Calculated properties

1. BeHgS2 in P-4m2, tetragonal: DFT-PBE (remark: doubtful: the cell and its end members may not have kept one structure) energy of mixing from HgS and BeS in the F-43m structure 96.7 meV/atom